MACE-MPA-0 (machine-learned potential) gives Ca2Ir2GaSi (P4mm, tetragonal) an atomic volume of 21 Å³ per atom.